First-principles data

[r²SCAN] Sc2Pt3In (P-3m1): spectral width of the hyperbolic regime = 0.00 eV, average interband dielectric loss factor ε″ over the 800–2500 nm band = 45
[r2SCAN+rVV10] Cs2MnVS4 (Fddd): ΔE_hull = 16 meV/atom, E_coh = 4.14 eV atom⁻¹, density = 3.46 g/cm³